monoclinic gadolinia, (20-1) face, terminated by O over O and 2 Gd / r2SCAN meta-GGA / outer atoms move out from slab middle (O): -0.09 Å
Ba2CrO4 (space group P21/c), (010) surface, ending in half a plane of Ba2O2 over Ba, pattern: 2 of 2 that end so / r²SCAN+U / outer atoms move out from slab middle (Ba): -0.19 Å / outer atoms move out from slab middle (O): -0.12 Å
S1 Zr3 (space group Cmcm), (100) face, terminated by S1 Zr3 over S1 Zr3 / r2SCAN meta-GGA / outer atoms move out from slab middle (S): -0.04 Å
Ca3 Li1 O6 Os1 (space group R-3c), (11-20) face, terminated by Ca2O2 over Ca / r2SCAN meta-GGA / outer atoms move out from slab middle (O): -0.05 Å / outer atoms move out from slab middle (Ca): -0.25 Å
bismuth copper oxytelluride (BiCuOTe) (space group P4/nmm), (102) face, terminated by CuO over Te / r2SCAN meta-GGA / outer atoms move out from slab middle (O): -0.28 Å / outer atoms move out from slab middle (Cu): -0.94 Å
Ti2C (space group R-3m), (0001) surface, ending in Ti over C / r2SCAN meta-GGA / outer atoms move out from slab middle (Ti): -0.03 Å
As1 Mn1 V1 (space group P4/nmm), (110) face, terminated by a half-occupied layer of V over MnAs / r2SCAN meta-GGA / outer atoms move out from slab middle (V): -0.12 Å
Ga2 Pd1 Tm1 (space group Cmcm), (010) face, terminated by Tm over 2 Ga / r2SCAN meta-GGA / outer atoms move out from slab middle (Tm): -0.16 Å
thallium tetrafluoroborate (TlBF4) (space group Pnma), (100) face, terminated by F (out of BF3) over BF2 (out of BF3), TlF, TlF, BF3, BF3 and TlF / r2SCAN meta-GGA / outer atoms move out from slab middle (F): -0.63 Å
Ba3 Bi2 O16 P4 (space group C2/c), (100) face, terminated by a half-occupied layer of Ba over O / r2SCAN meta-GGA / outer atoms move out from slab middle (Ba): -0.47 Å
Mg1 N4 Ti3 (space group Cmmm), (110) face, terminated by a half-occupied layer of MgTi over 2 N / r2SCAN meta-GGA / outer atoms move out from slab middle (Ti): -0.31 Å / outer atoms move out from slab middle (Mg): -0.04 Å
ordered TiGe0.5Si1.5 (space group C2221), (110) face, terminated by 2 Si over 2 Ti / r2SCAN meta-GGA / outer atoms move out from slab middle (Si): -0.67 Å
B2 YMg (space group Pm-3m), (111) face, terminated by a half-occupied layer of Mg over Y / r2SCAN meta-GGA / outer atoms move out from slab middle (Mg): -0.27 Å
B6 In1 Mn1 O18 Sr6 (space group P-1), (1-12) face, terminated by O over O, 2 O, B and Sr / r²SCAN+U / outer atoms move out from slab middle (O): -0.37 Å
antiperovskite La3InN (space group Pm-3m), (111) face, terminated by a half-occupied layer of N over La3In / r²SCAN+rVV10 / outer atoms move out from slab middle (N): -0.65 Å
Ba1 O9 Si3 Ti1 (space group P-6c2), (0001) face, terminated by a half-occupied layer of BaTi over 3 O / r2SCAN meta-GGA / outer atoms move out from slab middle (Ti): -0.52 Å / outer atoms move out from slab middle (Ba): 0.11 Å
TiAl3-type HfGa3, (101) face, terminated by a half-occupied layer of Ga over Ga and Hf / r2SCAN meta-GGA / outer atoms move out from slab middle (Ga): -0.25 Å
As2 Ba1 O8 Sn1 (space group C2/m), (001) face, terminated by a half-occupied layer of Ba over O / r2SCAN meta-GGA / outer atoms move out from slab middle (Ba): -0.34 Å
MgHg3S4 (space group P-43m), (110) surface, ending in half a plane of Hg2S2 over MgHgS2 / r²SCAN+rVV10 / outer atoms move out from slab middle (S): 0.26 Å / outer atoms move out from slab middle (Hg): -0.71 Å
Bi1 Cu1 O3 (space group Pnma), (001) face, terminated by Bi (out of Bi2Cu2) over 2 O, O, BiCu2 (out of Bi2Cu2) and O / r2SCAN meta-GGA / outer atoms move out from slab middle (Bi): -0.25 Å
PTO (PbTiO3) (space group P2/c), (010) face, terminated by Pb over 2 O and Ti / r2SCAN meta-GGA / outer atoms move out from slab middle (Pb): -1.36 Å
Ga2SnTe (space group I-42d), (101) surface, ending in half a plane of Ga over Te / r²SCAN+rVV10 / outer atoms move out from slab middle (Ga): -0.76 Å
Rh1 Si2 Sr1 (space group P21/m), (100) face, terminated by Sr over Si / r2SCAN meta-GGA / outer atoms move out from slab middle (Sr): -0.11 Å
La2MgRuO6 (space group R-3), (0001) surface, ending in half a plane of Mg over LaO3 / r2SCAN meta-GGA / outer atoms move out from slab middle (Mg): -0.29 Å